First-principles data

Calculations on phosphorus substituting for sulfur in CsCuS₄ (P2₁2₁2₁) (site 4a at 0.15 0.36 0.85) with r²SCAN+rVV10 with HSE06 band edges yield a PL FWHM (300 K, hole capture, initial charge -1) of 0.31 eV.
Calculations on Ba₃(AsO₄)₂ (R3̄m) with DFT (r2SCAN) yield a shear modulus G of 36 GPa and a Young's modulus E of 94 GPa.
With r²SCAN+rVV10 with HSE06 band edges, we obtain for P63/mmc Hf(10-10) on Fd-3m Lu2Ti2O7(100) (remark: this method failed a lab check: a barrier's change between two metals on one substrate) a Schottky barrier to the conduction band of 0.39 eV and a Schottky barrier to the valence band of 3.88 eV.
Calculations on samarium substituting for strontium in SrB₂O₄ (Pbcn) with r²SCAN with HSE06 band edges yield a PL FWHM (300 K, hole capture, initial charge 0) of 1.17 eV.
Calculations on Co₂Si(101) grown on Bi₂Te₃(0001) with r²SCAN+rVV10 yield a minimum atom–atom distance between film and substrate of 2.42 Å.
With r²SCAN+U, we obtain for TiNbO4 (Cmmm) a hyperbolic spectral bandwidth Δ(ħω) of 0.00 eV and an average interband ε₂ between 800 and 2500 nm of 4.2.
With DFT (r2SCAN), we obtain for Ca₅Zn₂Ga (I4/mcm) a μ_0M of 0.015 T and a degree of spin polarisation at the Fermi energy of 30 %.
Calculations on MgNiZrTi3O10 (P-1) with hybrid DFT (HSE06) yield a calculated E_g (direct) of 4.02 eV, a calculated density of 4.57 g/cm3 and a ΔE vs. competing phases of 62 meV/atom.
Calculations on Fe3CoPdNi (P4mm) with PET-OMat-S (machine-learned potential) yield an elastic stiffness c11 of 132.2 GPa, an elastic stiffness c12 of 181.1 GPa, an elastic stiffness c13 of 120.7 GPa, an elastic stiffness c33 of 215.6 GPa and an elastic stiffness c44 of 88.70 GPa.
Calculations on CaYPt₂P₂ (P3̄m1) with DFT (r2SCAN) yield a plasma energy of 4.18 eV, a root-mean-square Fermi velocity of 8.68 ×10⁵ m/s, an interconnect figure of merit ρλ of 24.8 ×10⁻¹⁶ Ω m², a minimum plasma frequency of 0.71 eV, a largest principal plasma frequency of 5.10 eV and a resistivity × MFP along the best axis of 16.7 ×10⁻¹⁶ Ω m².
With hybrid DFT (HSE06), we obtain for aluminum substituting for zinc in ordered ZnTe₀.₅Se₀.₅ (P3m1) (site 1b at 1/3 2/3 0.47) a (+/0) CTL above the VBM of 1.48 eV and a (+/0) CTL below the CBM of 0.02 eV.
Calculations on SmZnPO (R3̄m) with DFT (r2SCAN) yield a m_e* of 0.84 m_e.
With r²SCAN+rVV10, we obtain for monolayer phosphorene on an Ir(111) electrode (remark: the sheet didn't stay whole) an unrelaxed W_sep of 3.506 J m⁻², an interlayer distance of 2.017 Å, a work function Φ of the contact of 5.607 eV and a shift of the vacuum level caused by the 2D overlayer of -1.265 eV.
With r²SCAN+rVV10 with HSE06 band edges, we obtain for lanthanum substituting for barium in BaB₂Se₄ (Cc) (in the growth that favours it most) (remark: further charges may be stable) an E_f(q = +1, E_F = E_VBM) of 0.00 eV.
Calculations on CaLaCoPtO₆ (Pc) with DFT (r2SCAN) yield a calculated E_g (direct) of 0.75 eV.
With DFT (r2SCAN), we obtain for a TaPd₂(010) slab (Immm) (3.8 Å film) a mean density of states in a window of roughly ±0.2 eV centred on E_F of 0.913 states/eV per atom.